NbO2 [I41/a, #88]
functional: r2SCAN+rVV10
volume of the unit cell: 558.7 Å³
number of atoms in the cell: 48